Calculated properties

PET-OMAD-S (machine-learned potential) run on Ta2ZrC3 [I4/mmm] finished: conventional cell volume = 137.2 Å³, number of formula units Z = 2
HSE06 run on hexagonal CdPtO3 [P6322] finished: cell volume = 133.8 Å³, number of formula units Z = 2